Computed values

Within r2SCAN meta-GGA, orthorhombic ScFeB4 (Cmmm, orthorhombic) is found to have a volume of the unit cell (Z = 4) of 205.4 Å³ and a volume per atom of 8.560 Å³.
trigonal Cr6O (P-31m, trigonal) was studied in BLYP, where its conventional cell volume (Z = 1) equals 79.74 Å³.
Within r2SCAN+rVV10, monoclinic FeNbS3 (P21/m, monoclinic) is found to have a unit cell volume (Z = 2) of 194.3 Å³.
cubic ordered Ga0.75Al0.25P (P-43m, cubic) was studied in r2SCAN meta-GGA, where its unit-cell volume equals 162.8 Å³ and its number of atoms in the cell equals 8.